Simulation summary

compound	symmetry	system	method	remark	formation energy [eV/atom]	lab value
Hf<sub>2</sub>GeN<sub>4</sub>	#51	-	r2SCAN	-	-1.30	-
Cr<sub>3</sub>Cu<sub>3</sub>Li<sub>4</sub>Te<sub>2</sub>O<sub>16</sub>	#1	-	r2SCAN+U	-	-1.70	-
K2MnTiS4	Fddd	-	r2SCAN+rVV10	-	-1.43	-
barium bismuth oxide (Ba<sub>3</sub>Bi<sub>2</sub>O<sub>6</sub>)	#139	-	r2SCAN	-	-2.18	-
CuAl2-type CuIn<sub>2</sub>	#140	-	PET-OMAD-S (machine-learned potential)	-	-0.01	-
intermetallic PuSn<sub>2</sub>	#191	-	vdW-DF-cx	doubtful: it includes the strain energy of another functional's geometry	-0.35	-
praseodymium iron arsenide (PrFe<sub>4</sub>As<sub>12</sub>)	#204	-	r2SCAN	-	-0.30	-
vanadium dioxide	#225	-	rSCAN	doubtful: it includes the strain energy of another functional's geometry	-2.27	VO2 (P21/c): formation enthalpy -713 kJ/mol (298 K)
CuBaP<sub>2</sub>O<sub>7</sub>	#2	-	r2SCAN	-	-2.44	-
intermetallic AgAl<sub>5</sub>	#123	-	r2SCAN	-	0.01	-
fluorite-type mercuric fluoride	-	-	optB86b-vdW	-	-1.48	formation enthalpy -422.6 kJ/mol (fluorite (C1), 298.15 K)
ordered LaGa<sub>0.5</sub>Al<sub>1.5</sub>	#187	-	r2SCAN	-	-0.60	-
rubidium indium bismuth bromide (Rb<sub>2</sub>InBiBr<sub>6</sub>)	#146	-	r2SCAN	-	-1.42	-
Ni<sub>2</sub>Pd<sub>2</sub>Fe<sub>6</sub>CoMn	#6	SL with (m, n) = (1, 1)	r2SCAN	doubtful: it includes the strain energy of another functional's geometry	0.04	-
Mg5SiO4	R-3m	-	r2SCAN	-	-2.31	-
SrAg2InGe	Imm2	-	PBEsol	-	-0.34	-